Calculated properties

InNpCl5 (C2/c) was studied in HSE06, where its calculated energy gap equals 2.46 eV.